According to DFT-HSE06, SrGeSe2 (space group Pnma) (carriers: electrons) has a smallest vertical energy difference, up to 5 eV, between the electron band and the next band near the conduction band edge in HSE06 of 0.06 eV.